Formula, Symmetry, Theory, Mean Sr Bader volume [Å3], Mean Bi Bader volume [Å3], Mean O Bader volume [Å3]
Bi2OSr3, "Pbam, orthorhombic", r2SCAN+rVV10, 20.7, 50.0, 20.1